Computed values

Q: What does HISS give for Nb substituting for Mo (site 2 of 4) in Ta2Mo3 in P4/mmm (16.7% Nb)?
A: The density of states within about 0.4 eV of the Fermi level is 0.605 states/eV per atom.

Q: What does r2SCAN+SOC give for electrons in monoclinic Ga2S3 in Cc?
A: The Seebeck coefficient at 300 K (doping 1e+18 per cm³) is -336 μV/K, the Seebeck coefficient at 300 K (doping 1e+19 per cm³) is -155 μV/K and the Seebeck coefficient at 300 K (doping 1e+20 per cm³) is -44 μV/K.

Q: What does r2SCAN+rVV10 give for C11H12N4O8Zn2 in P-1?
A: The elastic constant (C44) is 9.0 GPa, the elastic constant (C55) is 8.2 GPa, the elastic constant (C66) is 11.3 GPa, the elastic constant (C14) is 2.1 GPa, the elastic constant (C15) is -4.9 GPa and the elastic constant (C16) is 2.1 GPa.

Q: What does DFT (PBEsol) give for In2AlGaSe4 in P1?
A: The calculated smallest direct gap is 0.726 eV.